Calculated properties

GaCr3P (Pm-3m, #221) was studied in LDA, where its unit cell volume equals 73.58 Å³ and its number of atoms in the cell equals 5.
Mo (Fd-3m) was studied in PBEsol, where its conventional cell volume equals 382.2 Å³ and its number of atoms in the cell equals 24.
RuBaAs2 (R-3m, #166) was studied in N12, where its unit cell volume (hexagonal axes, 12 atoms) equals 258.8 Å³.
α-manganese telluride was studied in r2SCAN+U, where its volume of the conventional unit cell (4 atoms) equals 101.6 Å³.
Within PET-OMat-S (machine-learned potential), CoCuS2 (P21/m, #11) is found to have a conventional cell volume (Z = 2) of 129.2 Å³ and a volume per atom of 16.15 Å³.
HgAg2Cl2Br2 (C2, #5) was studied in r²SCAN, where its unit cell volume equals 417.6 Å³, its number of formula units Z equals 2 and its volume per atom equals 29.83 Å³.
β-bismuth oxide was studied in r²SCAN, where its unit cell volume (20 atoms) equals 347.4 Å³ and its volume per atom equals 17.37 Å³.
Within r2SCAN+rVV10, LiB4O2N3 (Fmm2, #42) is found to have a volume of the unit cell (40 atoms) of 387.2 Å³.
Within PET-MAD-S 1.6 (machine-learned potential), ThCa2S4 (Cmmm, #65) is found to have a volume of the conventional unit cell of 387.2 Å³, a number of atoms in the cell of 14 and a volume per atom of 27.65 Å³.
Mo4SSe7 (P3m1, #156) was studied in optB88-vdW, where its unit cell volume equals 251.7 Å³ and its number of formula units Z equals 1.
Within PBE, Co3Ta2Sb4 (P63/mmc, #194) is found to have a unit-cell volume of 362.2 Å³ and a number of atoms in the cell of 18.
Nb2O5 (niobium pentoxide) (Pmmn, #59) was studied in r2SCAN+rVV10, where its conventional cell volume equals 194.9 Å³ and its number of formula units Z equals 2.